Task: estimate the r²SCAN result for LiAc3Ti2O9 in P-3m1.
Answer: computed band gap 3.39 eV

Task: estimate the PBE0@PBE result for GaAlN2 in P3m1.
Answer: computed band gap 4.89 eV